Calculated properties

| crystal | space group | theory | remark | result |
|---|---|---|---|---|
| Mn6InGaN2 | P4/mmm | PBEsol | - | unit-cell volume 108.3 Å³; number of formula units Z 1 |
| face-centered cubic Sr | - | WC | - | unit cell volume (4 atoms) 189.6 Å³ |
| AgCoTe<sub>4</sub> | #10 | HSE06 | - | conventional cell volume 154.8 Å³; number of atoms in the cell 6; volume per atom 25.80 Å³ |
| VSe | #194 | PBEsol | not the ground state | volume of the conventional unit cell (4 atoms) 66.50 Å³; volume per atom 16.62 Å³ |